Computed values

r2SCAN meta-GGA run on MnPd₁₂Pt₃ [P4/mmm, tetragonal] finished: (ρλ)_max (worst transport axis) = 14.5 ×10⁻¹⁶ Ω m², spin polarisation of the current = 32 %
r2SCAN meta-GGA run on Mg6PdIn2 [P-62m] finished: (ρλ)_max (worst transport axis) = 15.1 ×10⁻¹⁶ Ω m²
r2SCAN meta-GGA run on Ba₃TaO₆ [C2/m, monoclinic] finished: (ρλ)_max (worst transport axis) = 110 ×10⁻¹⁶ Ω m², spin polarisation of the current = -100 %
r2SCAN meta-GGA run on ZrFeCoGe₂ [I4̄m2, tetragonal] finished: (ρλ)_max (worst transport axis) = 22.5 ×10⁻¹⁶ Ω m²
r2SCAN meta-GGA run on La₂Au₅Sn₃ [C2/c, monoclinic] finished: (ρλ)_max (worst transport axis) = 23.4 ×10⁻¹⁶ Ω m²
r2SCAN meta-GGA run on LaYCo [P2₁/m, monoclinic] finished: (ρλ)_max (worst transport axis) = 29.0 ×10⁻¹⁶ Ω m²
r2SCAN meta-GGA run on Mg2In9Bi [P4/mmm] finished: (ρλ)_max (worst transport axis) = 13.6 ×10⁻¹⁶ Ω m²
r2SCAN meta-GGA run on YMgNi₄Sn₂ [R3̄m, rhombohedral] finished: (ρλ)_max (worst transport axis) = 14.4 ×10⁻¹⁶ Ω m²
r2SCAN meta-GGA run on La2NiPdGe2 [P-6m2] finished: (ρλ)_max (worst transport axis) = 32.8 ×10⁻¹⁶ Ω m²
r2SCAN meta-GGA run on CaRhZnSi₂ [I4̄m2, tetragonal] finished: (ρλ)_max (worst transport axis) = 13.4 ×10⁻¹⁶ Ω m²
r2SCAN meta-GGA run on CrMn₄Co₁₀Si₅ [R3̄m, rhombohedral] finished: (ρλ)_max (worst transport axis) = 44.4 ×10⁻¹⁶ Ω m², spin polarisation of the current = 100 %
r2SCAN meta-GGA run on La3Pd7B2 [R-3m] finished: (ρλ)_max (worst transport axis) = 18.9 ×10⁻¹⁶ Ω m²
r2SCAN meta-GGA run on Zr₈Fe₂Rh [C2/m, monoclinic] finished: (ρλ)_max (worst transport axis) = 54.7 ×10⁻¹⁶ Ω m²
r2SCAN meta-GGA run on CrPd₄Au [C2/m, monoclinic] finished: (ρλ)_max (worst transport axis) = 16.4 ×10⁻¹⁶ Ω m²
r2SCAN meta-GGA run on Cu₂SnSiAs₄ [I4̄, tetragonal] finished: (ρλ)_max (worst transport axis) = 19.4 ×10⁻¹⁶ Ω m²
r2SCAN meta-GGA run on NbIr₅ [Cmmm, orthorhombic] finished: (ρλ)_max (worst transport axis) = 14.8 ×10⁻¹⁶ Ω m²
r2SCAN+rVV10 run on Ca3PdSb3 [C2/m] finished: (ρλ)_max (worst transport axis) = 73.3 ×10⁻¹⁶ Ω m²
r2SCAN meta-GGA run on Sc₅Ru₄Al [P4/mmm, tetragonal] finished: (ρλ)_max (worst transport axis) = 15.9 ×10⁻¹⁶ Ω m²
r2SCAN meta-GGA run on La₃Ni₄Cu₂ [C2/m, monoclinic] finished: (ρλ)_max (worst transport axis) = 24.5 ×10⁻¹⁶ Ω m²
r2SCAN meta-GGA run on NbRh₂ [Cmmm, orthorhombic] finished: (ρλ)_max (worst transport axis) = 18.4 ×10⁻¹⁶ Ω m²
r2SCAN meta-GGA run on TiPd₂Zn [Pmmn, orthorhombic] finished: (ρλ)_max (worst transport axis) = 17.6 ×10⁻¹⁶ Ω m²
r2SCAN meta-GGA run on SrMgAu₂Zn [I4̄m2, tetragonal] finished: (ρλ)_max (worst transport axis) = 19.9 ×10⁻¹⁶ Ω m²
r2SCAN meta-GGA run on Ca₈Ni₂Zn [Cm, monoclinic] finished: (ρλ)_max (worst transport axis) = 34.6 ×10⁻¹⁶ Ω m²
r2SCAN meta-GGA run on La₃Pd₂Au₃ [Cmcm, orthorhombic] finished: (ρλ)_max (worst transport axis) = 48.1 ×10⁻¹⁶ Ω m²
r2SCAN meta-GGA run on BaRh₃GeB [Cmcm, orthorhombic] finished: (ρλ)_max (worst transport axis) = 48.7 ×10⁻¹⁶ Ω m²
r2SCAN meta-GGA run on Sr₂Ni₃IrGe₄ [P4̄m2, tetragonal] finished: (ρλ)_max (worst transport axis) = 41.1 ×10⁻¹⁶ Ω m², spin polarisation of the current = 2 %
r2SCAN meta-GGA run on V₂Pd₈Ga [C2/m, monoclinic] finished: (ρλ)_max (worst transport axis) = 24.9 ×10⁻¹⁶ Ω m²
r2SCAN meta-GGA run on Sr₄Pd₄Si₃ [C2/c, monoclinic] finished: (ρλ)_max (worst transport axis) = 49.8 ×10⁻¹⁶ Ω m²
r2SCAN meta-GGA run on HfV₂ [I4₁22, tetragonal] finished: (ρλ)_max (worst transport axis) = 44.8 ×10⁻¹⁶ Ω m²
r2SCAN meta-GGA run on TiP [P63/mmc] finished: (ρλ)_max (worst transport axis) = 14.5 ×10⁻¹⁶ Ω m²
r2SCAN meta-GGA run on HfCoSi₃ [Cmmm, orthorhombic] finished: (ρλ)_max (worst transport axis) = 50.3 ×10⁻¹⁶ Ω m²
r2SCAN+rVV10 run on PtTe₂ [P6₃mc, hexagonal] finished: (ρλ)_max (worst transport axis) = 45.5 ×10⁻¹⁶ Ω m²